Computed values

L21-Ni2TiAl by B3LYP → Ni spin moment 0.18 Bohr magnetons